First-principles data

orthorhombic Fe3Te (iron telluride) [Pmmn, orthorhombic], double counting: fixed, bands: r2scan, kelvin: 600 by r2SCAN+DMFT at 600 K with a fixed double counting, paramagnetic, with an assumed rate for phonons -> dc resistivity ρ at T = 600 K (DMFT) 185 μΩ cm, DMFT thermopower in the paramagnetic state at 600 K -2 μV/K
cubic Fe2TiSb (iron titanium antimonide) [Fm-3m, cubic], double counting: fixed, bands: r2scan, kelvin: 600 by r2SCAN+DMFT at 600 K with a fixed double counting, paramagnetic, with an assumed rate for phonons -> dc resistivity ρ at T = 600 K (DMFT) 405 μΩ cm